We ran PBE on Hf3N4Nb (space group R-3m) and found that its volume of the conventional unit cell (hexagonal axes, 24 atoms) is 274.7 Å³.